SrLaFe3O7 [P21] by hybrid DFT (HSE06) -> net moment per formula unit 0.00 μB
P$_{2}$Sn$_{2}$Sr [R-3m] by vdW-DF3-opt2 -> net moment per formula unit 0.00 μB
Hf$_{3}$N$_{4}$Zr [P6$_{3}$/mmc] by DFT (r2SCAN) -> net moment per formula unit 0.00 μB
CdCu$_{4}$S$_{8}$Sn$_{2}$Zn [C2] by hybrid DFT (HSE06) -> net moment per formula unit 0.00 μB
B$_{6}$Mn$_{2}$Ti [R-3m] by r2SCAN+rVV10 (remark: another spin order may be lower) -> net moment per formula unit 5.95 μB
tetragonal Cu2GdGe2 [I4/mmm] by DFT-PBEsol (remark: other calculations of this phase find no net moment) -> net moment per formula unit 6.98 μB
Fe$_{3}$Mn [Pm-3m] by revTPSS -> net moment per formula unit 10.87 μB
Bi$_{2}$OSr$_{3}$ [Cmcm] by r2SCAN+rVV10 -> net moment per formula unit 0.00 μB
Nb6ZnTe [Pm-3] by DFT (r2SCAN) -> net moment per formula unit 0.00 μB
Ba$_{2}$F$_{7}$Y [Immm] by DFT (r2SCAN) -> net moment per formula unit 0.00 μB
K3Li2NbF9 [P-3m1] by DFT (r2SCAN) -> net moment per formula unit 1.00 μB
Hg$_{2}$Ra$_{3}$ [P4/mbm] by DFT (r2SCAN) -> net moment per formula unit 0.00 μB